Calculations on scandium at the silicon position in non-crystalline Si33.33O66.67 (at.%) (average over sites, Fermi level at the valence band maximum, relative to hcp Sc and Si) with r²SCAN (remark: the same calculation in HSE06 failed its lab check; a learned potential made the glass) yield a ΔHf of the defect, charge state 0 of 2.06 eV and a ΔHf of the defect, charge state -1 of 3.35 eV. Calculations on cadmium at the lanthanum position in non-crystalline La40O60 (at.%) (site-averaged, EF at VBM, referenced to hcp Cd and dhcp La) with r²SCAN (remark: the same calculation in HSE06 failed its lab check; a learned potential made the glass) yield a ΔHf of the defect, charge state 0 of 7.18 eV and a ΔHf of the defect, charge state -1 of 7.49 eV.